Simulation summary

We ran PBEsol + spin-orbit coupling on Hf2Si [I4/mcm] and found that its temperature coefficient of resistance (TCR) at room temperature is 0.37 % per K, its volume resistivity at 77 K is 3.8 uOhm cm, its 8 nm wire resistivity at room temperature along the best of three axes is 22 uOhm cm, its current-weighted MFP at room temperature is 9.1 nm, its τ_Drude (300 K) is 17 fs and its electronic thermal conductivity κe at room temperature estimated using the Wiedemann-Franz law is 31 W m-1 K-1.